Computed values

formula	space group	system	functional	remark	result
MnCo₃H₄	Pm-3m, no. 221	-	HSE06	-	calculated band gap E_g 0.0 eV
HfZr₂N₃	Immm, no. 71	-	r2SCAN	-	magnetic moment per atom 0.0 μ_B/atom
PtAu₂Cu	Cmmm, no. 65	-	HISS	-	min. optical phonon freq. at Γ (imag. as negative) 48.05 cm^-1
InGaS₂	I4/mcm, no. 140	-	r2SCAN	-	V_zz(In) -27.7 ×10²¹ V/m²; In quadrupolar asymmetry parameter η_Q 0.00; In NQCC (absolute value) 517 MHz; highest In NQR frequency 86.1 MHz; V_zz(Ga) -1.65 ×10²¹ V/m²; Ga quadrupolar asymmetry parameter η_Q 0.00
La₂Zn₂BN₃	Pmmn, no. 59	-	r2SCAN	-	formation energy per atom -1.0 eV per atom
La₆OsCl₁₀	P-1, no. 2	-	r2SCAN+rVV10	-	SOC-corrected cohesive energy 5.01 eV per atom
bixbyite scandium oxide	-	Ru in an interstitial position, in the growth environment that most promotes this defect	r2SCAN with HSE06 band edges	further charges may be stable	formation energy E_f of the defect with charge +4 for a Fermi level at the top of the valence band -4.05 eV; formation energy E_f of the defect with charge +3 for a Fermi level at the top of the valence band -3.48 eV; formation energy E_f of the defect with charge 0 for a Fermi level at the top of the valence band 6.30 eV
MgCN₂ (magnesium cyanamide)	P6₃/mmc, no. 194	vacant N site	DD-RSH-CAM	-	ε(+/0) − E_v 5.12 eV; E_c − ε(+/0) 1.49 eV; ε(0/-) − E_v 5.37 eV; E_c − ε(0/-) 1.24 eV; ε(-/2-) − E_v 5.66 eV; E_c − ε(-/2-) 0.95 eV
AgSbCl6	P42/m	-	r2SCAN+rVV10	-	first-neighbor distance r(Sb–Cl) 2.38 Å; first-neighbor distance r(Ag–Cl) 2.65 Å
Ag(PF₆)₂	P-1, no. 2	-	r2SCAN+rVV10	-	bulk modulus divided by modulus of rigidity 2.28; P-wave velocity V_P 3.16 km/s; S-wave velocity V_S 1.66 km/s; mean acoustic wave velocity 1.86 km/s; Debye characteristic temperature 243 K; glass limit of κ_lat 0.70 W/m-K
Na21Ba14CaN6	C2/m	-	r2SCAN	-	first-neighbor distance r(Ba–N) 2.48 Å; first-neighbor distance r(Ca–N) 2.56 Å; first-neighbor distance r(Na–Na) 3.52 Å
beta-cadmium diphosphide	P4₃2₁2, no. 96	Cd diffusion via vacancies, ion charge: 2, path: the easiest	HSE06 on a learned potential's paths	-	E_mig 0.75 eV
Y4N2Te3	C2/m	-	r2SCAN+rVV10 shifted to the HSE06 gap	-	RI at 589 nm (along b) 2.48; n(589 nm) at 36° from c 2.92; n (λ = 589 nm, E at 21° to a) 3.27
Heusler TiCo₂Ge	-	+1% isotropic strain within the (110) plane	PBEsol	-	min. optical phonon freq. at Γ (imag. as negative) 206.0 cm^-1
Fe₂Sb₃As	Pm, no. 6	-	HSE06	-	calculated band gap E_g 0.0 eV
V₄Mn₃Fe	Pmmm, no. 47	-	r2SCAN	-	ε_1 at 633 nm 6.8; Im(ε) at 633 nm 19
InGa6N7	R3m	-	PBEsol	-	average volume per atom 12 Å3/atom
HgZn₂Te₃	Cc, no. 9	-	r2SCAN+rVV10	-	highest phonon frequency ω_max 199 cm^-1; highest longitudinal-optic mode frequency at the Brillouin zone centre 199 cm^-1; mean phonon frequency 113 cm^-1; Debye temperature from the mean phonon frequency 218 K; largest gap in the phonon spectrum 20 cm^-1; E_ZPE 21.1 meV atom⁻¹
ZrTiNi₂Cu₂Al₂	P-4m2, no. 115	-	r2SCAN	-	formation energy per atom -0.5 eV per atom
KTP-type rubidium titanyl phosphate	-	vacant Rb site, Wyck. 4a, frac. coords. 0.11 0.19 0, most defect-favoring growth limit	r2SCAN with HSE06 band edges	further charges may be stable	formation energy with the Fermi level at midgap 0.44 eV
Ca₃N₂ (calcium nitride)	P-3m1, no. 164	-	r2SCAN shifted to the HSE06 gap	-	refractive index for 589 nm light polarised normal to the c axis 2.51; n_c(589 nm) 2.55
Tl₂HgPuCl₆	R3, no. 146	-	r2SCAN+rVV10 shifted to the HSE06 gap	-	calculated absorption edge offset above E_g 0.02 eV; energy at which direct absorption first reaches 10 per micrometre 3.39 eV; direct optical absorption coefficient α at λ = 589 nm 2.0 per μm; photovoltaic efficiency limit of a 0.5 μm film from direct optical transitions 21.2 %
HfTa2N4	Cmcm	-	r2SCAN	-	volumetric mass density 12.8 g/cm3
MoRuSi	F-43m, no. 216	-	r2SCAN+rVV10	-	shear modulus 86 GPa; elastic modulus (E) 230 GPa
orthorhombic Ag₂O₃(010) grown on rhombohedral Ga₂O₃(01-12)	-	-	r2SCAN+rVV10	-	work of separation W_sep 1.71 J/m²; shortest film–substrate distance 1.95 Å; interface dipole 0.224 eV
BiAlF₆	R-3, no. 148	electron carriers	HSE06 + spin-orbit coupling	The electrons are so heavy that they may hop rather than move in bands, which the calculation assumes	300 K Seebeck coefficient when doped to 1e+18 carriers per cubic centimeter -775 μV/K; 300 K Seebeck coefficient when doped to 1e+19 carriers per cubic centimeter -577 μV/K; 300 K Seebeck coefficient when doped to 1e+20 carriers per cubic centimeter -379 μV/K; 300 K Seebeck coefficient when doped to 1e+21 carriers per cubic centimeter -186 μV/K
MoRu₂Zn	Fm-3m, no. 225	-	r2SCAN	-	reflectivity at 450 nm 69 %; reflectivity at 550 nm 66 %; reflectivity at 633 nm 63 %; reflectivity at 650 nm 63 %
LaYIr₂B₂N₂	P4mm, no. 99	-	HSE12s	-	density of states N(E) averaged over approximately E_F ± 0.2 eV 0.167 states/eV per atom
CsKNaAs	P-3m1, no. 164	-	r2SCAN+rVV10 shifted to the HSE06 gap	-	refractive index extrapolated to infinite wavelength 2.59; optical dielectric constant 6.72; index of refraction at 589 nm 2.92; long-wavelength birefringence 0.050; birefringence at 589 nm 0.068; energy at which direct absorption first reaches 1 per micrometre 1.13 eV
Y₄Mg₃Fe₂	P2/m, no. 10	-	r2SCAN + spin-orbit coupling	-	spin magnetization 0.15 T
Bi₂Au₅F₂₁	P-1, no. 2	-	r2SCAN	-	E_hull 0.0 meV atom⁻¹; E_coh 3.03 eV per atom; volumetric mass density 6.86 g/cm3; formation energy E_f calculated with spin–orbit coupling (SOC) -1.571 eV per atom
Hf₆Co₇Ga₁₆	Fm-3m, no. 225	-	r2SCAN	-	Fermi-level density of states 0.60 per eV per atom